r2SCAN meta-GGA run on tetragonal BaFRhSb in P4/nmm, No. 129 (remark: the magnetic order is undecided) finished: net spin moment = 0.08 Bohr magnetons per atom
r2SCAN meta-GGA run on orthorhombic AgLiMoO4 in Imma, No. 74 finished: net spin moment = 0.00 Bohr magnetons per atom
HSEsol run on tetragonal Cs3H7Sr2 in I4/mmm, No. 139 finished: net spin moment = 0.00 Bohr magnetons per atom
r2SCAN meta-GGA run on rhombohedral Fe3Ir3NiRh in R3m, No. 160 finished: net spin moment = 0.29 Bohr magnetons per atom
r2SCAN meta-GGA run on monoclinic F12HHf3Na in C2/c, No. 15 finished: net spin moment = 0.00 Bohr magnetons per atom
vdW-DF-cx run on orthorhombic Br3InK2 in Immm, No. 71 finished: net spin moment = 0.00 Bohr magnetons per atom
r2SCAN+rVV10 run on orthorhombic CdH6I2P2 in Cmc21, No. 36 finished: net spin moment = 0.00 Bohr magnetons per atom
r2SCAN+rVV10 run on trigonal AgAuTe2 in P-3m1, No. 164 finished: net spin moment = 0.00 Bohr magnetons per atom